Calculated properties

According to PBEsol+SOC, Sn2NiF6 in P-3, no. 147 has a largest on-site spin moment of 1.642 Bohr magnetons and a largest single-atom μ_orb (magnitude) of 0.173 Bohr magnetons.